DFT results

r2SCAN+rVV10 gives CrAlS$_3$ (Cmc2$_1$) an energy above the convex hull of 13 meV per atom, an energy of cohesion of 4.49 eV/atom and a density of 3.01 g/cm^3.